r2SCAN, for its lowest face predicts that V4AlC3 MAX phase [P63/mmc] has a specific surface energy of 2.14 J m-2 and a Φ of 4.25 eV.